{"compound": "BCuHg₂S₄", "space_group": "I4̄", "method": "r2SCAN", "maximum directional lattice thermal conductivity at 300 K from the Boltzmann transport equation with r2SCAN [W/m·K]": 0.87}
{"compound": "NOP", "space_group": "Cc", "method": "r2SCAN", "maximum directional lattice thermal conductivity at 300 K from the Boltzmann transport equation with r2SCAN [W/m·K]": 4.53}
{"compound": "LiLu2AgMg8S12", "space_group": "P1", "method": "r2SCAN", "maximum directional lattice thermal conductivity at 300 K from the Boltzmann transport equation with r2SCAN [W/m·K]": 1.45}
{"compound": "AgBaP", "space_group": "P6₃/mmc", "method": "r2SCAN+rVV10", "maximum directional lattice thermal conductivity at 300 K from the Boltzmann transport equation with r2SCAN [W/m·K]": 4.36}
{"compound": "Lu₂O₂Se", "space_group": "P3̄m1", "system": "temperature: 300", "method": "r2SCAN+rVV10", "maximum directional lattice thermal conductivity at 300 K from the Boltzmann transport equation with r2SCAN [W/m·K]": 18.34, "κ_L (avg., isotopically pure, 300 K, r2SCAN-BTE) [W/m·K]": 16.39, "4-phonon to total scattering rate ratio for heat-carrying modes (phonon BTE, r2SCAN, 300 K) [%]": 6.1, "phonon mean free path at 50% cumulative lattice thermal conductivity at 300 K (BTE, r2SCAN) [nm]": 42.7, "lattice thermal conductivity κ_a at 300 K from r2SCAN BTE calculations [W/m·K]": 18.34, "r2SCAN lattice thermal conductivity κ_L in the b direction at 300 K from the phonon Boltzmann equation [W/m·K]": 18.34}
{"compound": "O₆Si₂Zr", "space_group": "C2/c", "method": "r2SCAN", "maximum directional lattice thermal conductivity at 300 K from the Boltzmann transport equation with r2SCAN [W/m·K]": 11.96}
{"compound": "FMoO₄Tb", "space_group": "P2₁/c", "method": "r2SCAN", "maximum directional lattice thermal conductivity at 300 K from the Boltzmann transport equation with r2SCAN [W/m·K]": 2.88}
{"compound": "NaO₆ScSi₂ pyroxene", "method": "r2SCAN", "maximum directional lattice thermal conductivity at 300 K from the Boltzmann transport equation with r2SCAN [W/m·K]": 6.61}
{"compound": "In₂O₉Sc₄", "space_group": "P3̄c1", "method": "r2SCAN", "maximum directional lattice thermal conductivity at 300 K from the Boltzmann transport equation with r2SCAN [W/m·K]": 9.99}
{"compound": "O₆ScY₃", "space_group": "Ia3̄", "method": "r2SCAN", "maximum directional lattice thermal conductivity at 300 K from the Boltzmann transport equation with r2SCAN [W/m·K]": 8.88}